r2SCAN meta-GGA gives Li$_{2}$O$_{2}$ (dilithium peroxide) [Pnnm, no. 58] a total magnetic moment per formula unit of 0.00 μB. DFT (PBE) predicts that CdCr$_{2}$O$_{5}$ [P$\bar{1}$, no. 2] has a magnetic moment per formula unit of 4.0 μB. PBE+U predicts that KCrF3 [P3121] has a net moment per formula unit of 4.0 μB. r2SCAN meta-GGA gives V$_{3}$NiPt$_{2}$ [P4/mmm, no. 123] a total magnetic moment of 0.00 μB per formula unit. HSEsol predicts that BiNiO$_{2}$S [P4mm, no. 99] (remark: another spin order may be lower) has a magnetic moment per formula unit of 1.00 μB. DFT-LDA gives Co$_{4}$NiGe [P$\bar{6}$m2, no. 187] (remark: another spin order may be lower) a net moment of 4.78 μB/formula unit. r2SCAN+rVV10 gives KAuHg2H2 [Immm] a total magnetic moment of 0.00 μB/formula unit. r2SCAN+rVV10 gives In2BiSb [P2/m] a magnetic moment of 0.00 μB per formula unit. r2SCAN meta-GGA predicts that Mg$_{3}$GaN [Pm$\bar{3}$m, no. 221] has a total spin moment of 0.00 μB per formula unit. r2SCANh predicts that Be8Sn7SiAs12P4 [P1] has a total spin moment of 0.00 μB/formula unit. DFT (PBEsol) predicts that YFe$_{3}$ [R$\bar{3}$m, no. 166] has a magnetic moment of 5.41 μB/formula unit. r2SCAN meta-GGA predicts that ZnHfO3 [P21] has a total spin moment of 0.00 μB/formula unit. DFT (PBE) predicts that NdNiGa [P$\bar{6}$2m, no. 189] (remark: 4f moments left out) has a magnetic moment of 0.00 μB/formula unit. DFT (PBE) predicts that Co5Pd3Si2Ge2 [Pmm2] (remark: another spin order may be lower) has a total spin moment per formula unit of 1.74 μB. r2SCAN meta-GGA predicts that Li$_{2}$Mn$_{2}$GeTe$_{5}$ [Cmc2$_{1}$, no. 36] has a total spin moment of 0.00 μB/formula unit. r2SCAN meta-GGA predicts that PrNi$_{2}$P$_{2}$ [I4/mmm, no. 139] (remark: 4f moments left out) has a magnetic moment per formula unit of 0.00 μB.